DFT-PBEsol run on magnesium germanium nitride [I-42d] finished: unit cell volume (16 atoms) = 188.1 Å³
r2SCAN+D3(BJ) run on Bi2In2Sb2Te9 [C2/m] finished: unit-cell volume (Z = 2) = 992.9 Å³
DFT-PBEsol run on NaBiHf2O6 [Imm2] finished: cell volume (Z = 2) = 261.9 Å³
r2SCAN+D4 run on CuS [R-3m] finished: conventional cell volume (hexagonal axes, 12 atoms) = 208.3 Å³
AM05 run on Al4AuRhY2 [Amm2] finished: cell volume = 299.6 Å³, number of atoms in the cell = 16, volume per atom = 18.72 Å³
DFT-HSE06 run on Pt4Ti [R-3m] finished: volume of the unit cell (hexagonal axes) = 228.1 Å³, number of formula units Z = 3
DFT-r2SCAN run on CrCuLi2O4 [Imma] finished: cell volume (32 atoms) = 276.2 Å³
r2SCAN+U run on Be2CrF8Tl [R-3] finished: unit-cell volume (hexagonal axes) = 481.3 Å³, number of formula units Z = 3
r2SCANh run on BeTaNF4 [P4/nmm] finished: volume of the unit cell = 172.8 Å³, number of atoms in the cell = 14, volume per atom = 12.34 Å³
MACE-MPA-0 (machine-learned potential) run on Cd3MgS2Se2 [R3m] finished: unit cell volume (hexagonal axes) = 658.0 Å³, number of formula units Z = 3
r2SCAN+SOC run on Au4SnY [P6/mmm] finished: unit-cell volume = 123.4 Å³, number of formula units Z = 1
DFT-r2SCAN run on FeAl3Si2 [Pbcn] finished: conventional cell volume (Z = 4) = 341.3 Å³, volume per atom = 14.22 Å³